Simulation summary

Al4Si13O32 (P1); DFT-r2SCAN; ΔEf: -2.99 eV atom⁻¹